Calculations on FrCo5Se8 (C2/m) with r2SCAN yield an atomic volume of 19.6 Å³/atom.
Calculations on Zr₃RhIr₂Ga₃ (P6̄2m, hexagonal) with r2SCAN yield a DOS at the Fermi level of 0.48 per eV per atom.
With MACE-MPA-0 (machine-learned potential), we obtain for Cs3Tl2GaO6 (C2/m) (+0.75% biaxial strain in the (010) plane) an atomic volume of 17.9 Å³/atom.
Calculations on Na₂O₂ (P6̄2m, hexagonal) with r2SCAN shifted to the HSE06 gap yield a direct absorption onset at α = 1 μm⁻¹ of 4.43 eV, a theoretical absorption threshold measured from the band-gap energy of 0.48 eV, a direct absorption onset at α = 10 μm⁻¹ of 8.22 eV, an α at 589 nm (direct transitions only) of 0.00 per μm and an ideal solar conversion efficiency of a 0.5 micron thick PV cell without phonon-assisted absorption of 0.0 %.
With r2SCAN+rVV10, we obtain for Ag(111)/Si-terminated RuSi(111) a work of separation W_sep of 2.15 J m-2, an adhesion work (no more than twice the surface energy of the metal) of 2.15 J m-2, an angle of contact of 42 ° and a vertical distance across the interface of 2.04 Å.
With r2SCAN with spin–orbit coupling, we obtain for electrons in BaSi7N10 (Pc) a thermoelectric power at 600 K and a carrier density of 1e+18 cm⁻³ of -561 uV/K, a thermoelectric power at 600 K and a carrier density of 1e+19 cm⁻³ of -364 uV/K, a thermoelectric power at 600 K and a carrier density of 1e+20 cm⁻³ of -175 uV/K and a thermoelectric power at 600 K and a carrier density of 1e+21 cm⁻³ of -44 uV/K.
With PBEsol, we obtain for Fe2Al3Ga (C2) (+1% biaxial strain in the (001) plane, other dimensions held) a wavenumber of the lowest-lying optical phonon at the Brillouin zone centre (negative if imaginary) of 106.6 cm-1.
With HISS+SOC, we obtain for a two-dimensional (2D) nanosheet of In₂PbF₄ (I4/mmm, tetragonal) (N = 4 layers) a VBM depth below vacuum of 4.88 eV.
Calculations on a sheet of SrGe2P2 (R-3m) (2 layers) with BEEF-vdW yield a cleavage energy Ecl of 0.39 J m-2.
Calculations on Y₂InCu₃O₆ (C2/m, monoclinic) with r2SCAN yield a CBM effective mass of 0.75 m_0.
Calculations on the (001) facet of LiTaO₂ (Cm, monoclinic) with r2SCAN (remark: may be polar) yield a surface energy of 0.98 J m-2.
With r2SCAN with spin–orbit coupling, we obtain for holes in Sn2Sb2Te5 (P-3m1) (remark: The undoped crystal's own electrons and holes change the coefficient by 10 μV/K or more up to 10¹⁹ per cm³ at 300 K, up to 10²⁰ at 600 K and up to 10²⁰ at 900 K, and the second set's often at heavier doping and lower temperature too. Those values hang on the overlap, and on giving electrons and holes the same relaxation time. r2SCAN can close a real gap) a thermoelectric power at 600 K and a carrier density of 1e+18 cm⁻³ of 77 uV/K, a thermoelectric power at 600 K and a carrier density of 1e+19 cm⁻³ of 84 uV/K and a thermoelectric power at 600 K and a carrier density of 1e+20 cm⁻³ of 101 uV/K.
Calculations on Rh₂Sn (Pnma, orthorhombic) with r2SCAN (remark: the magnetic order is undecided) yield a net magnetization of 0.11 μB per atom.
With HISS, we obtain for SnPAsO₆ (P312, trigonal) a wavenumber of the lowest-lying optical phonon at the Brillouin zone centre (negative if imaginary) of -57.17 cm-1.
Calculations on the (110) facet of Heusler Ru₂TiSi (Ru₂TiSi termination above Ru₂TiSi) with r2SCAN yield a displacement of surface ruthenium atoms away from the middle of the slab of -0.10 Å, a displacement of surface titanium atoms away from the middle of the slab of 0.05 Å and a displacement of surface silicon atoms away from the middle of the slab of -0.02 Å.
With PET-OMat-S (machine-learned potential), we obtain for InGaSb₂ (P3m1, trigonal) a formation energy per atom of -0.10 eV per atom.
With r2SCAN with HSE06 band edges, we obtain for Hᵢ in tetragonal YOF (in the growth regime where the defect forms most readily) a charge-state +1 formation energy (EF at the VB maximum) of -1.22 eV, a charge-state 0 formation energy (EF at the VB maximum) of 3.17 eV and a charge-state -1 formation energy (EF at the VB maximum) of 5.84 eV.
With HSE06+D3, we obtain for Bi₆Se₂S₄Te₃ (Cm, monoclinic) a theoretical E_gap of 1.73 eV.
Calculations on Ag5Au (Amm2) with r2SCAN yield a density of states at the Fermi energy including spin-orbit interaction of 0.28 per eV per atom.
Calculations on LaGa₂Ge₂ (I4/mmm, tetragonal) with optB88-vdW yield a density of states within about 0.2 eV of the Fermi energy of 0.363 states/eV per atom.
Calculations on AlZnSn (P6₃mc, hexagonal) with PET-MAD-S 1.6 (machine-learned potential) yield an atomic volume of 20.9 Å³/atom.
With r2SCANh, we obtain for CaMn₂O₄ (Pbcm, orthorhombic) a spin magnetic moment of Mn of 3.25 Bohr magnetons. When it is measured, the ordered moment is 3.6 μB (orthorhombic, for Mn, 4.2 K).
Calculations on holes in SnGeS2 (Pmc21) with r2SCAN with spin–orbit coupling (remark: The undoped crystal's own electrons and holes change the coefficient by 10 μV/K or more up to 10¹⁸ per cm³ at 900 K, and the second set's often at heavier doping and lower temperature too. Those values hang on the gap, and on giving electrons and holes the same relaxation time. r2SCAN usually makes a gap too narrow. HSE06 gives these bands a gap of 1.28 eV) yield a (S²σ/τ)_max at room temperature subject to abs(S) ≥ 100 μV/K of 5.5 ×10¹⁰ W/(m K² s).
Calculations on Hf3MnIr2 (P4/mmm) with r2SCAN yield an atomic volume of 16.8 Å³/atom.